DFT results

[PBEsol] Mn₂NiAl₂B₂ (space group Cmmm): unit-cell volume (14 atoms) = 135.7 Å³
[r2SCAN] SrHf₇O₁₅ (space group P1): unit cell volume = 552.0 Å³, number of atoms in the cell = 46
[vdW-DF3-opt2] Mg₃Sb₂ (space group P3̄m1): conventional cell volume = 130.6 Å³, number of formula units Z = 1
[r2SCAN] CaAlSi (space group Cmcm): conventional cell volume (Z = 4) = 249.5 Å³
[SOGGA] Al2PAs (space group R-3m): volume of the conventional unit cell (hexagonal axes) = 532.7 Å³, number of formula units Z = 6
[r²SCAN+rVV10] N₂S₃O (space group Cc): conventional cell volume (Z = 4) = 434.2 Å³
[PBEsol] A15 Zr₃Au (space group Pm3̄n): unit cell volume = 161.7 Å³, number of atoms in the cell = 8, volume per atom = 20.21 Å³
[PBE] TaW₃O₈ (space group Pmmm): unit cell volume = 137.9 Å³, number of formula units Z = 1
[r2SCAN] rhombohedral Sb (space group R3̄m): volume of the unit cell (hexagonal axes, 6 atoms) = 189.5 Å³, volume per atom = 31.58 Å³
[revPBE+D3] BaGa₂Si₂O₈ (space group C2/c): unit cell volume = 1558 Å³, number of formula units Z = 8
[r2SCAN] Ta4W3Pt (space group Pmmm): unit cell volume = 134.0 Å³, number of formula units Z = 1
[PET-OMat-S (machine-learned potential)] Ba₂ZnGe (space group R3m): unit cell volume (hexagonal axes, 12 atoms) = 468.2 Å³
[PBEsol] Fr₂NbSeCl₅ (space group I4mm): volume of the unit cell = 572.8 Å³, number of formula units Z = 2, volume per atom = 31.82 Å³
[r²SCAN+rVV10] CaMg₅Bi₄ (space group P3̄m1): unit cell volume (Z = 1) = 286.4 Å³
[r2SCAN] ThRhGe (space group Pnma): volume of the unit cell (Z = 4) = 244.2 Å³
[r2SCAN] TiS (space group P6̄m2): unit cell volume (Z = 1) = 29.66 Å³